Calculations on MnCo2In3 (#123) with HSEsol (remark: doubtful) yield a conventional cell volume (6 atoms) of 101.8 Å³.
With TM, we obtain for CdGeN2 (#122) a cell volume of 209.4 Å³ and a number of formula units Z of 4.
With PBEsol, we obtain for In2Al5N7 (I-4m2) a cell volume of 329.1 Å³ and a number of formula units Z of 2.
Calculations on ScCoH2 (#47) with PBEsol yield a volume of the conventional unit cell (Z = 1) of 35.95 Å³ and a volume per atom of 8.986 Å³.
Calculations on SrCaZr2O6 (#31) with PBEsol yield a cell volume (20 atoms) of 264.9 Å³.
Calculations on SrLaFeO4 (#63) with PBE yield a cell volume of 379.5 Å³, a number of atoms in the cell of 28 and a volume per atom of 13.56 Å³.
With r2SCAN+rVV10, we obtain for MoB2S4 (#187) a volume of the unit cell of 109.4 Å³ and a number of atoms in the cell of 7.
With LDA, we obtain for InP3O9 (#9) a unit-cell volume of 664.4 Å³ and a number of formula units Z of 4.
Calculations on CaPbTi2O6 (#38) with r²SCAN yield a unit-cell volume of 254.8 Å³ and a number of atoms in the cell of 20.
With PBEsol, we obtain for AgAsSe2 (#166) a volume of the conventional unit cell (hexagonal axes, 12 atoms) of 246.7 Å³.
Calculations on KLi7O4 (P-43m) with PBEsol yield a unit cell volume of 118.7 Å³, a number of atoms in the cell of 12 and a volume per atom of 9.895 Å³.
Calculations on BaPbSn2O6 (Amm2) with vdW-DF-C09 yield a volume of the unit cell of 285.9 Å³ and a number of formula units Z of 2.
Calculations on CdB2CGe (#31) with PBEsol yield a unit cell volume of 136.8 Å³ and a number of atoms in the cell of 10.
Calculations on CsBiF4 (#4) with rev-vdW-DF2 yield a cell volume of 480.2 Å³ and a number of atoms in the cell of 24.
With HSE12s, we obtain for Sn (#166) a unit-cell volume (hexagonal axes, 9 atoms) of 242.8 Å³.
With SevenNet-0 (machine-learned potential), we obtain for Sn6GeSi3 (Cm) a unit cell volume (20 atoms) of 591.6 Å³.
Calculations on Ba3ZrPb2O9 (#123) with PBEsol yield a conventional cell volume (15 atoms) of 229.5 Å³ and a volume per atom of 15.30 Å³.
Calculations on Sr2Lu2Cu2SeS5 (#8) with PET-OMAD-S (machine-learned potential) yield a unit cell volume of 498.0 Å³, a number of formula units Z of 2 and a volume per atom of 20.75 Å³.
Calculations on CaZrF6 (#63) with HSE06 yield a unit cell volume of 690.2 Å³ and a number of formula units Z of 4.
Calculations on Pd7Bi2Te2 (#12) with r²SCAN yield a cell volume V of 436.7 Å³ and a number of atoms in the cell of 22.
With r²SCAN, we obtain for CuCd2GaSe4 (Fmm2) a volume of the unit cell of 807.7 Å³ and a number of formula units Z of 4.
With OFR2, we obtain for Ti4ZrC4 (#87) a conventional cell volume of 213.0 Å³ and a number of atoms in the cell of 18.
With r2SCAN+rVV10, we obtain for Nb3PoBr7 (#156) a volume of the unit cell (11 atoms) of 307.7 Å³.
With HSE06, we obtain for K2MgH4 (#139) a conventional cell volume (14 atoms) of 218.9 Å³ and a volume per atom of 15.63 Å³.